First-principles data

When the calcium zirconium tin nitride Ca₂ZrSnN₄ [P2/m] is calculated with DFT (r2SCAN), the V/N is 13.2 Å^3/atom.
When the (010) surface of Mg2CdZnS4 [Cm] (6.0 Å film) is calculated with DFT (PBEsol), the surface electron affinity χ is 3.46 eV.
We ran r2SCAN+rVV10 on a C2/m Pt₃Si(101̄)/F4̄3m GaAs(110) junction and found that its shortest nearest-neighbor distance across the interface is 2.32 Å and its interface dipole Δ is 0.79 eV.
When positive charge carriers (holes) in ZrH₂P₂O₆ [P3̄] is calculated with r2SCAN + SOC, the Seebeck coefficient at 300 K and a carrier concentration of 1e+18 cm⁻³ is 669 uV/K, the Seebeck coefficient at 300 K and a carrier concentration of 1e+19 cm⁻³ is 470 uV/K, the Seebeck coefficient at 300 K and a carrier concentration of 1e+20 cm⁻³ is 274 uV/K and the Seebeck coefficient at 300 K and a carrier concentration of 1e+21 cm⁻³ is 94 uV/K.
When FeB-type ZrGe (under 8 GPa pressure) is calculated with DFT (PBEsol), the electronic density of states near the Fermi level (within about 0.2 eV) is 0.223 states/eV per atom.
We ran r2SCAN+rVV10 on the cesium sodium bismuth chloride Cs₂NaBiCl₆ [R3̄] and found that its energy separation ΔE to the next valence band is 0.56 eV.
When cubic BaTiO3 [Pm-3m] is calculated with BLYP, the K0 is 152 GPa. In experiments on BaTiO3 (Pm-3m), the bulk modulus is 200 GPa (cubic perovskite).
We ran DFT (r2SCAN) on HoFe₄Al₈ intermetallic [I4/mmm] and found that its small-sphere absorption in water over the 400–700 nm range is 15 μm²/μm³ and its small-sphere absorption in water over the 700–1350 nm range is 5.6 μm²/μm³.
When ordered BaHf₀.₁₂₅Ti₀.₈₇₅O₃ [I4mm] is calculated with r2SCAN shifted to the HSE06 gap, the lowest photon energy with direct absorption coefficient α_dir ≥ 1 μm⁻¹ is 3.76 eV, the calculated optical absorption onset relative to Eg is 0.41 eV, the lowest photon energy with direct absorption coefficient α_dir ≥ 10 μm⁻¹ is 4.31 eV, the α_dir(589 nm) is 0.00 per μm and the ideal solar cell efficiency η (thickness L = 0.5 μm, direct absorption) is 0.3 %.
When a complex of Be in an interstitial position and Al at the Ga position in alpha-GaN is calculated with DFT (r2SCAN) (remark: at or just beyond a band edge in HSE06), the charge-state transition level (2+/+) referenced to the VBM is 2.60 eV.
When holes in ilmenite-type MgSnO3 [R-3] is calculated with HSE06 + SOC, the Seebeck coefficient at 600 K and a carrier concentration of 1e+18 cm⁻³ is 838 uV/K, the Seebeck coefficient at 600 K and a carrier concentration of 1e+19 cm⁻³ is 640 uV/K, the Seebeck coefficient at 600 K and a carrier concentration of 1e+20 cm⁻³ is 442 uV/K and the Seebeck coefficient at 600 K and a carrier concentration of 1e+21 cm⁻³ is 248 uV/K.
When a-Al₀.₇₆Hf₀.₁₅Si₀.₀₉Ox is calculated with r2SCAN+rVV10 (remark: a learned potential made the glass), the mass density ρm is 4.30 g/cm3.
When the lithium niobium oxide LiNbO₂ [P6₃/mmc] is calculated with PBEsol+DMFT, the max. long-lived d moment (PM state) is 0.033 μB and the largest instantaneous d-shell magnetic moment is 1.512 μB.
We ran DFT (r2SCAN) on V₂CoGa intermetallic [P4/mmm] and found that its magnitude of the Co quadrupole coupling constant is 44.0 MHz, its highest nuclear quadrupole resonance frequency of cobalt is 9.42 MHz, its principal EFG component Vzz at the Ga site is -4.23 ×10²¹ V/m², its Ga-site field-gradient asymmetry parameter is 0.00, its magnitude of the Ga quadrupole coupling constant is 17.5 MHz and its highest nuclear quadrupole resonance frequency of gallium is 8.74 MHz.
We ran DFT (r2SCAN) on the bismuth titanium ruthenium oxide BiTiRuO₆ [P312] (at 300 kelvin) and found that its frequency below which phonons contribute 50% of κL is 61 1/cm and its frequency below which phonons contribute 90% of κL is 292 1/cm.
We ran DFT (r2SCAN) on sulvanite-type Cu3TaSe4 [P-43m] and found that its donor level depth EC − ED (hydrogenic model) is 355.2 meV, its aB* of a hydrogen-like donor is 2.93 Å and its static relative permittivity εr screening a point charge is 6.8.